* Rb3IrO4 [I4/mmm]: r²SCAN energy above hull (E_hull) 0.0 meV per atom, cohesive energy of the solid 3.95 eV atom⁻¹, crystal density 5.36 g/cm³, ΔEf with SOC -1.366 eV atom⁻¹
* CoPSrZn [P4/nmm]: r²SCAN+rVV10 density of electronic states at εF 0.44 per eV per atom
* CoNi2Zr [P4/mmm]: r²SCAN + spin-orbit coupling MAE density 0.14 MJ/m³, magneto-crystalline anisotropy energy E_MCA 0.044 meV per magnetic atom, spin-only saturation magnetization μ₀M_s 0.18 T
* LaRuIrGe2 [I-4m2]: r²SCAN La 5d orbital occupancy per atom 2.1, centre of gravity of the occupied La 5d states with respect to the Fermi energy -2.89 eV, La 4f orbital occupancy per atom 0.2, centre of gravity of the occupied La 4f states with respect to the Fermi energy -2.09 eV, Ru 4d orbital occupancy per atom 7.5, centre of gravity of the occupied Ru 4d states with respect to the Fermi energy -2.38 eV
* Ge2Y [Cmmm]: r²SCAN electrical resistivity at 300 K 57.0 micro-ohm cm [expt.: Ge2Y (phase not stated): resistivity = 98 μΩ cm (298 K)]
* spinel Ge3N4, hole transport: HSE06 + spin-orbit coupling Seebeck coefficient S at room temperature and doping concentration 1e+18 cm⁻³ 752 μV/K, Seebeck coefficient S at room temperature and doping concentration 1e+19 cm⁻³ 554 μV/K, Seebeck coefficient S at room temperature and doping concentration 1e+20 cm⁻³ 357 μV/K, Seebeck coefficient S at room temperature and doping concentration 1e+21 cm⁻³ 170 μV/K
* CrPRu (102) surface [Pnma]: r²SCAN (remark: may be polar) surface energy per unit area 2.11 J/m^2
* MnO4V [Imma]: r²SCAN+U K0 129 GPa